1. Li3CaMnN3 in R-3: r²SCAN Neel temperature 36 K, magnon bandwidth 46 meV
2. CrTaO4 in No. 13: r²SCAN+U Neel temperature 16 K, mean field temperature 26 K, Curie Weiss temperature 12 K, magnon bandwidth 7.5 meV, fastest magnon speed 0.97 km/s, slowest magnon speed 0.74 km/s
3. FrGd2F7 in No. 65: r²SCAN Neel temperature 1.0 K, mean field temperature 1.6 K, Curie Weiss temperature -0.74 K, magnon bandwidth 0.16 meV, fastest magnon speed 0.044 km/s, slowest magnon speed 0.03 km/s
4. VCrB in Cmcm: r²SCAN (remark: The state that began with all its spins parallel has lost its moments, and lies 55 meV per spin above this order in r2SCAN, which is far less than parallel spins do in the model. So its spins don't follow the model, and none of these values can be relied on) Neel temperature 1560 K, mean field temperature 2530 K, Curie Weiss temperature -3860 K, magnon bandwidth 919 meV, fastest magnon speed 250 km/s, slowest magnon speed 130 km/s
5. Fe2Al3Si in No. 227: r²SCAN (remark: The state that began with all its spins parallel has lost its moments, and lies 39 meV per spin above this order in r2SCAN, which is far less than parallel spins do in the model. So its spins don't follow the model, and none of these values can be relied on) Neel temperature 386 K, mean field temperature 577 K, magnon bandwidth 318 meV, fastest magnon speed 110 km/s
6. NaCa3OsO6 in No. 167: r²SCAN Neel temperature 93 K, mean field temperature 125 K, Curie Weiss temperature -155 K, magnon bandwidth 23 meV, fastest magnon speed 12 km/s
7. Tl2WBr6 in No. 87: r²SCAN+U+rVV10 Neel temperature 3.4 K, mean field temperature 8.7 K, Curie Weiss temperature -22 K, magnon bandwidth 4.0 meV, fastest magnon speed 3.0 km/s
8. Zn2MnTe3 in No. 9: r²SCAN Neel temperature 28 K, mean field temperature 133 K, Curie Weiss temperature -152 K
9. Zr2Fe2Ir2GaAl in No. 115: r²SCAN Neel temperature 601 K, mean field temperature 729 K, Curie Weiss temperature -480 K, magnon bandwidth 234 meV, fastest magnon speed 71 km/s
10. Fr2Gd6N2Te7 in C2/m: r²SCAN+rVV10 Neel temperature 5.1 K, mean field temperature 8.9 K, Curie Weiss temperature -7.8 K, magnon bandwidth 0.95 meV, fastest magnon speed 0.23 km/s, slowest magnon speed 0.16 km/s
11. SrAgF4 in No. 88: r²SCAN Neel temperature 4.8 K, mean field temperature 6.1 K, Curie Weiss temperature -6.1 K, magnon bandwidth 3.1 meV, fastest magnon speed 2.0 km/s, slowest magnon speed 1.2 km/s
12. AuTiF6 in No. 12: r²SCAN+U+rVV10 Neel temperature 19 K, mean field temperature 34 K, Curie Weiss temperature -32 K, magnon bandwidth 18 meV, fastest magnon speed 14 km/s
13. CuMg9O10 in No. 12: r²SCAN Neel temperature 8.0 K, mean field temperature 20 K, magnon bandwidth 17 meV, fastest magnon speed 3.0 km/s
14. perovskite RbCoF3: r²SCAN+U Neel temperature 118 K, mean field temperature 167 K, Curie Weiss temperature -179 K, magnon bandwidth 29 meV, fastest magnon speed 10 km/s [measured: Néel temperature = 101 K, Curie-Weiss temperature = -180 K]
15. LaMnN3 in No. 2: r²SCAN Neel temperature 828 K, mean field temperature 2380 K, Curie Weiss temperature 623 K, magnon bandwidth 788 meV, fastest magnon speed 140 km/s, slowest magnon speed 27 km/s
16. FeTaO4 in Pbcn: r²SCAN Neel temperature 210 K [measured: FeTaO4 (P42/mnm): Néel temperature = 180 K]